DFT results

When AgAuSe2 (C2/m) is calculated with DFT (r2SCAN), the cell volume (8 atoms) is 185.7 Å³. We ran DFT (PBE) on Cu2ZnSnS4 (I-4) and found that its cell volume is 330.8 Å³ and its number of formula units Z is 2. When TlCdZrF7 (Cmcm) is calculated with r2SCAN0, the cell volume is 638.0 Å³, the number of atoms in the cell is 40 and the volume per atom is 15.95 Å³. When WMoTeSSe2 (Pm) is calculated with PBE+D3(BJ), the cell volume is 242.5 Å³ and the number of formula units Z is 2. When In2SbBi (P21/m) is calculated with DFT (PBE), the cell volume is 248.9 Å³ and the number of formula units Z is 2. We ran PET-OMat-S (machine-learned potential) on SnBi (I-4m2) and found that its cell volume (Z = 2) is 126.9 Å³ and its volume per atom is 31.73 Å³. We ran DFT (PBE) on B2 CoGa and found that its cell volume (2 atoms) is 24.15 Å³. We ran optB86b-vdW on Hf2Ti2CN3 (P-3m1) and found that its cell volume is 86.17 Å³, its number of formula units Z is 1 and its volume per atom is 10.77 Å³. We ran hybrid DFT (HSE06) on Pb2Se3S (Pm) and found that its cell volume (6 atoms) is 185.5 Å³. We ran DFT (PBEsol) on face-centered cubic Pt and found that its cell volume (4 atoms) is 60.08 Å³ and its volume per atom is 15.02 Å³. We ran DFT (PBE) on pyrophanite (MnTiO3) and found that its cell volume (hexagonal axes, 30 atoms) is 329.4 Å³. When In3B3AlAs7 (R3m) is calculated with MACE-MPA-0 (machine-learned potential), the cell volume (hexagonal axes) is 921.4 Å³, the number of formula units Z is 3 and the volume per atom is 21.94 Å³. When NbRu (Cmmm) is calculated with DFT-LDA, the cell volume is 120.8 Å³, the number of atoms in the cell is 8 and the volume per atom is 15.10 Å³. We ran r2SCAN+rVV10 on CaPb4Te5 (I4/m) and found that its cell volume is 679.0 Å³ and its number of formula units Z is 2. When La2PN (P4/mmm) is calculated with DFT (PBE), the cell volume is 94.13 Å³, the number of formula units Z is 1 and the volume per atom is 23.53 Å³. We ran rVV10 on Hf2ZrV2Se10 (C2/m) and found that its cell volume is 716.2 Å³ and its number of formula units Z is 2.